Simulation summary

[PET-OMat-S (machine-learned potential)] GaAl5Si6P6 (space group Cm, no. 8): volume of the unit cell (36 atoms) = 748.5 Å³
[MACE-MPA-0+D3(BJ) (machine-learned potential)] α-Al2SrO4: cell volume = 388.4 Å³, number of atoms in the cell = 28
[PET-OMat-S (machine-learned potential)] Fe5CoMn6 intermetallic (space group Immm, no. 71): cell volume = 264.6 Å³, number of atoms in the cell = 24
[DFT-r2SCAN] sodium chromium fluoride Na2CrF4 (space group P21/c, no. 14): cell volume = 177.0 Å³, number of atoms in the cell = 14, volume per atom = 12.64 Å³